We ran r2SCAN on InRhYb in Pnma and found that its Bader volume averaged over Yb sites is 16.6 Å3, its Bader volume averaged over Rh sites is 25.1 Å3 and its Bader volume averaged over In sites is 21.3 Å3.
We ran r2SCAN on ordered Hf$_{0.2}$Ti$_{0.8}$In in P4/mmm and found that its N(E$_F$) with SOC is 0.50 per eV per atom.
When the (201) CdPt$_2$Ce$_2$ surface in P4/mbm (terminated by half a plane of Cd over Ce) is calculated with r2SCAN, the specific surface energy is 1.13 J m-2.
When CdLiPTe$_4$ in I$\bar{4}$ (-2.4% uniaxial strain along [110]) is calculated with HSE06, the lowest optical-branch frequency at the BZ center (negative for an imaginary mode) is 27.58 1/cm.
We ran r2SCAN+rVV10 shifted to the HSE06 gap on PbRb$_2$SeS in P2$_1$/m and found that its index of refraction at 12° to the a-axis for a wavelength of 589 nm is 2.37, its refractive index at 24° from [001] at a wavelength of 589 nm is 2.73 and its b-axis refractive index at 589 nm is 2.87.
We ran PET-OMat-S (machine-learned potential) on LuBa$_2$PO$_6$ in Fm$\bar{3}$m and found that its volume per atom is 12.9 Å^3/atom.
We ran HSE06 on Sn$_2$MgSrSe$_4$ in Cmmm (+3% biaxial strain in the (100) plane) and found that its calculated bandgap energy is 0.00 eV.
We ran r2SCAN with spin–orbit coupling on V$_2$NbAs$_3$ in Pmc2$_1$ and found that its Nb orbital magnetic moment (spin quantization axis along c) is -0.002 μB.
When melt-quenched amorphous Si$_{0.84}$Sr$_{0.16}$O$_x$N$_y$ (N/(N+O) = 0.74) is calculated with r2SCAN+rVV10 (remark: a learned potential made the glass; this method failed its lab check; its conductivities tend to be low), the AF thermal conductivity at 100 K is 0.376 W m⁻¹ K⁻¹, the AF thermal conductivity at 150 K is 0.583 W m⁻¹ K⁻¹, the AF thermal conductivity at 200 K is 0.740 W m⁻¹ K⁻¹, the AF thermal conductivity at 250 K is 0.857 W m⁻¹ K⁻¹, the AF thermal conductivity at 400 K is 1.06 W m⁻¹ K⁻¹ and the AF thermal conductivity at 500 K is 1.14 W m⁻¹ K⁻¹.
When N$_{\mathrm{O}}$ in Sr$_2$GeO$_4$ in Pna2$_1$ (site 4a at 0.25 0.51 0.36, in the growth that favours it most) is calculated with r2SCAN with HSE06 band edges, the E$_f$(q = +3, E$_F$ = E$_{VBM}$) is -1.68 eV, the E$_f$(q = +2, E$_F$ = E$_{VBM}$) is -0.92 eV, the E$_f$(q = 0, E$_F$ = E$_{VBM}$) is 2.42 eV and the E$_f$(q = -1, E$_F$ = E$_{VBM}$) is 5.03 eV.
We ran r2SCAN+U on RhFeBa$_3$O$_6$ in R$\bar{3}$c (at 600 K) and found that its median free path ℓ of the phonons that carry heat is 13 nm, its v$_{median}$ of heat-carrying phonons is 2.7 km s⁻¹ and its thermal-conductivity-weighted median phonon lifetime is 4.3 ps.
We ran r2SCAN+rVV10 on C$_{13}$H$_{11}$BrO$_2$S in P$\bar{1}$ and found that its EFG V$_{zz}$ (S) is -18.7 ×10²¹ V/m², its electric field gradient asymmetry η at the sulfur nucleus is 0.20, its absolute value of the nuclear quadrupole coupling constant of sulfur is 31.3 MHz, its highest-frequency S NQR line is 15.8 MHz, its EFG V$_{zz}$ (Br) is 73.5 ×10²¹ V/m² and its electric field gradient asymmetry η at the bromine nucleus is 0.10.
We ran r2SCAN on AlNi$_9$Lu$_2$ in Cmmm and found that its compression modulus is 165 GPa.
When Ti on Mo's site next to a vacancy of Mo in 2H-MoS2 in P63/mmc is calculated with HSE06, the binding energy ((Ti$_{\mathrm{Mo}}$-Va$_{\mathrm{Mo}}$) (q = 0) from Ti$_{\mathrm{Mo}}$ (q = 0) + Va$_{\mathrm{Mo}}$ (q = 0), > 0 is attractive) is 0.91 eV and the binding energy ((Ti$_{\mathrm{Mo}}$-Va$_{\mathrm{Mo}}$) (q = -1) from Ti$_{\mathrm{Mo}}$ (q = -1) + Va$_{\mathrm{Mo}}$ (q = 0), > 0 is attractive) is 1.06 eV.
We ran r2SCAN on LaRh2In in P4/mmm and found that its reflectivity (450 nm) is 41 %, its reflectivity (550 nm) is 48 %, its reflectivity (633 nm) is 54 % and its reflectivity (650 nm) is 56 %.
When CuIrSc$_2$ in Fm$\bar{3}$m (+2.4% biaxial strain in the (110) plane) is calculated with r2SCAN, the lowest optical-branch frequency at the BZ center (negative for an imaginary mode) is 85.58 1/cm.